Simulation summary

We ran MS1 on orthorhombic CN$_{2}$Ni in Cmcm and found that its magnetic moment is 0.0 μB/atom.

We ran r²SCAN on orthorhombic AlCa$_{2}$Ge in Amm2 and found that its cell volume per atom is 26 Å³ per atom.

We ran r²SCAN+SOC on tetragonal FeRh$_{6}$Ru in P4/mmm and found that its magnetocrystalline anisotropy constant is 0.43 MJ/m³ and its MAE is 0.29 meV per magnetic atom.

When Heusler PrAg2In is calculated with r²SCAN, the Pr 5d orbital occupancy per atom is 2.5, the praseodymium 5d band centre (filled states only, Fermi level at zero) is -2.12 eV, the Ag 4d orbital occupancy per atom is 9.8, the silver 4d band centre (filled states only, Fermi level at zero) is -4.94 eV, the In 5s orbital occupancy per atom is 1.3 and the indium 5s band centre (filled states only, Fermi level at zero) is -5.63 eV.

When triclinic C$_{18}$H$_{10}$N$_{2}$O in P$\bar{1}$ is calculated with r²SCAN+rVV10 shifted to the HSE06 gap, the RI at 589 nm (vibration direction 24° from a) is 1.57, the principal index of refraction at λ = 589 nm with vibration direction 40° from c is 2.25 and the index of refraction at 30° to the b-axis for a wavelength of 589 nm is 2.77.

We ran r²SCAN on tetragonal MgO$_{6}$Ru$_{2}$ in P4$_{2}$/mnm and found that its conduction-band effective mass parallel to the ab plane is 0.94 mₑ and its effective mass of electrons along the crystallographic c axis is 1.1 mₑ.

When monoclinic SnSr$_{5}$Te$_{6}$ in C2/m is calculated with r²SCAN+rVV10, the Sr-projected ⟨ω$_{ph}$⟩ is 107 cm-1, the Sn-projected ⟨ω$_{ph}$⟩ is 69 cm-1 and the Te-projected ⟨ω$_{ph}$⟩ is 88 cm-1.

When hexagonal Cs$_{3}$Rb$_{3}$Se$_{4}$Te$_{2}$ in P$\bar{6}$2m is calculated with r²SCAN+SOC, the spin splitting of the valence band is 0.00 meV and the spin splitting Δ$_{CB}$ is 0.00 meV.

We ran r²SCAN+rVV10 on Ag2SbSiTe4 in Fmm2 and found that its DOS at E$_{F}$ with SOC is 0.20 per eV per atom.

We ran r²SCAN+rVV10 on AsTeS2 in P1 and found that its computed lowest direct bandgap is 1.15 eV and its computed E$_{g}$ (with SOC) is 1.03 eV.

We ran r²SCAN on orthorhombic Cu$_{4}$Sr$_{3}$ in Cmcm and found that its N_4d(E$_{F}$) of Sr in states/(eV·Sr atom) is 0.64 and its N_3d(E$_{F}$) of Cu in states/(eV·Cu atom) is 0.079.

We ran SCAN+rVV10 on RbMgSbI6 in P312 and found that its formation energy per atom is -1.1 eV atom⁻¹.

When the Ni$_{Al}$ defect in hexagonal Al$_{5}$C$_{3}$N in P6$_{3}$/mmc (4f position, fractional coordinates 1/3, 2/3, 0.05) is calculated with r²SCAN with HSE06 band edges, the transition level ε(+/0) measured from the VBM is 0.42 eV, the transition level ε(+/0) measured down from the CBM is 1.90 eV, the transition level ε(0/−) measured from the VBM is 0.80 eV, the transition level ε(0/−) measured down from the CBM is 1.52 eV, the transition level ε(−/2−) measured from the VBM is 1.54 eV and the transition level ε(−/2−) measured down from the CBM is 0.77 eV.

We ran HSE on hexagonal LiPSr in P$\bar{6}$m2 ((11$\bar{2}$0)-plane biaxial strain: +2.4%) and found that its computed smallest direct gap is 1.720 eV, its energy relative to the unstrained structure is 8.176 meV/atom and its average in-plane stress (σ$_{xx}$ + σ$_{yy}$)/2 (tensile > 0) is 2.320 GPa.

When NiPt in Amm2 (+0.5% uniaxial strain along [001]) is calculated with PBEsol+DMFT, the maximum dynamically screened moment of a d shell in the paramagnetic state is 0.455 μB, the highest instantaneous on-site magnetic moment of the d electrons is 1.066 μB and the quasiparticle mass enhancement is 1.795.

We ran r²SCAN+SOC on free carriers (electrons) in orthorhombic Ag$_{2}$S$_{2}$SnTe in Imm2 (remark: The undoped crystal's own electrons and holes change the coefficient by 10 μV/K or more up to 10¹⁸ per cm³ at 600 K and up to 10¹⁹ at 900 K, and the second set's often at heavier doping and lower temperature too. Those values hang on the gap, and on giving electrons and holes the same relaxation time. r2SCAN usually makes a gap too narrow. HSE06 gives these bands a gap of 0.94 eV) and found that its thermoelectric power (TEP) at room temperature with doping of 1e+18 per cubic centimetre is -214 uV/K, its thermoelectric power (TEP) at room temperature with doping of 1e+19 per cubic centimetre is -75 uV/K and its thermoelectric power (TEP) at room temperature with doping of 1e+20 per cubic centimetre is -44 uV/K.

We ran r²SCAN on HfCu2 in P6/mmm (+2.25% biaxial strain in the (0001) plane) (remark: without LO-TO splitting) and found that its highest-frequency Γ mode without LO–TO splitting is 219 cm-1.

When triclinic B$_{2}$S$_{5}$Sr$_{2}$ in P1 is calculated with r²SCAN and r²SCAN+rVV10 (remark: signs depend on the cell's orientation), the r$_{42}$ is -0.85 pm/V, the r$_{11}$ is 0.78 pm/V, the r$_{12}$ is 0.45 pm/V, the r$_{51}$ is -0.26 pm/V, the r$_{52}$ is 0.20 pm/V and the r$_{61}$ is 0.19 pm/V.

We ran r²SCAN+U on rhombohedral AgO$_{12}$P$_{3}$V$_{2}$ in R$\bar{3}$c and found that its distance to the convex hull is 0.0 meV/atom and its volumetric mass density is 3.65 g/cc.

We ran GGA-PBEsol on trigonal MoN$_{4}$Nb$_{2}$Ti in P3m1 (remark: without LO-TO splitting) and found that its highest-frequency Γ mode without LO–TO splitting is 614 cm-1.

We ran r²SCAN on tetragonal NbPtRhZn in I$\bar{4}$m2 and found that its electric field gradient V$_{zz}$ at Nb is -0.64 ×10²¹ V/m², its (V$_{xx}$ − V$_{yy}$)/V$_{zz}$ at the Nb site is 0.00, its magnitude of e²qQ/h at the Nb site is 4.99 MHz, its highest Nb NQR frequency is 0.831 MHz, its electric field gradient V$_{zz}$ at Rh is -2.45 ×10²¹ V/m² and its (V$_{xx}$ − V$_{yy}$)/V$_{zz}$ at the Rh site is 0.00.

We ran r²SCAN+rVV10 with HSE06 band edges on interstitial H in PtTeSe4 in C2/m (in the growth that favours it most) (remark: further charges may be stable) and found that its formation energy at the VBM for charge state +1 is 1.14 eV and its formation energy at the VBM for charge state -1 is 1.21 eV.

We ran r²SCAN on monoclinic Ba$_{2}$CdO$_{6}$W in C2/m and found that its formation energy per atom is -2.6 eV atom⁻¹.

We ran HSE on tetragonal In$_{4}$IrRh$_{3}$ in P4/mmm and found that its computed energy band gap is 0.0 eV.